ScCu2Au2Sn [Imm2] was studied in PET-MAD-S 1.6 (machine-learned potential), where its volume of the unit cell (12 atoms) equals 205.4 Å³.

Within DFT (r2SCAN), tetragonal YBiO4 [P4/nbm, #125] is found to have a unit cell volume (12 atoms) of 157.2 Å³.

HfZrO4 [Pmmn] was studied in MACE-MPA-0 (machine-learned potential), where its cell volume V (12 atoms) equals 138.3 Å³.

monoclinic AgSe [C2/c, #15] was studied in DFT (LDA), where its volume of the unit cell (Z = 4) equals 159.2 Å³ and its volume per atom equals 19.90 Å³.

wurtzite InP was studied in SevenNet-0 (machine-learned potential), where its cell volume V equals 105.4 Å³ and its number of atoms in the cell equals 4.

PdGeTe4 [P2/m] was studied in optPBE-vdW, where its unit cell volume (6 atoms) equals 168.4 Å³.

Within HSE03, Ti2CGe MAX phase [P63/mmc] is found to have a unit cell volume of 105.1 Å³ and a number of atoms in the cell of 8.

cubic YOH [F-43m, #216] was studied in DFT (PBEsol), where its unit cell volume (12 atoms) equals 143.6 Å³.

tetragonal Tl2NiF6 [P42/mmc, #131] was studied in hybrid DFT (HSE06), where its unit cell volume equals 296.8 Å³, its number of atoms in the cell equals 18 and its volume per atom equals 16.49 Å³.

Within DFT (r2SCAN), monoclinic Cu8Ti3 [C2/m, #12] is found to have a conventional cell volume (Z = 2) of 282.4 Å³ and a volume per atom of 12.84 Å³.

MgSi4C4 [R-3m] was studied in hybrid DFT (HSE06), where its volume of the conventional unit cell (hexagonal axes) equals 291.6 Å³ and its number of atoms in the cell equals 27.

orthorhombic NbCuAl [Amm2, #38] was studied in DFT (r2SCAN), where its cell volume equals 348.0 Å³, its number of formula units Z equals 8 and its volume per atom equals 14.50 Å³.

Within PBE+D3(BJ), trigonal Tl6Al5GaS3Se9 [P31m, #157] is found to have a cell volume of 642.6 Å³, a number of formula units Z of 1 and a volume per atom of 26.78 Å³.

orthorhombic KGdHfO4 [Pbcm, #57] was studied in DFT (r2SCAN), where its cell volume V equals 424.5 Å³ and its number of formula units Z equals 4.

rhombohedral InF3 [R-3c, #167] was studied in DFT (r2SCAN), where its cell volume (hexagonal axes) equals 354.9 Å³, its number of formula units Z equals 6 and its volume per atom equals 14.79 Å³.

orthorhombic Cu3In2Sn [Amm2, #38] was studied in SevenNet-0 (machine-learned potential), where its unit-cell volume (Z = 2) equals 223.0 Å³.

Within hybrid DFT (HSE06), rhombohedral Mg2Zn3Al [R-3m, #166] is found to have a unit cell volume (hexagonal axes) of 311.5 Å³ and a number of formula units Z of 3.

Within AM05, cubic LiScAuAl [F-43m, #216] is found to have a unit-cell volume of 258.6 Å³ and a number of atoms in the cell of 16.

Within PET-OMat-S (machine-learned potential), monoclinic Na3Pb2 [C2/m, #12] is found to have a cell volume V of 315.8 Å³ and a number of formula units Z of 2.

rhombohedral V2AlC [R-3m, #166] was studied in DFT (PBEsol), where its unit cell volume (hexagonal axes) equals 144.0 Å³ and its number of formula units Z equals 3.

CuSn2Sb3 [Cm] was studied in DFT (r2SCAN), where its cell volume (24 atoms) equals 758.1 Å³.

InCrO3 [Pnma] was studied in r2SCAN+U+rVV10, where its conventional cell volume (20 atoms) equals 208.6 Å³ and its volume per atom equals 10.43 Å³.

Within DFT (r2SCAN), orthorhombic SrPdZn [Pnma, #62] is found to have a unit cell volume of 266.5 Å³ and a number of atoms in the cell of 12.

tetragonal SrHI [P4/nmm, #129] was studied in rVV10, where its cell volume V (Z = 2) equals 157.6 Å³.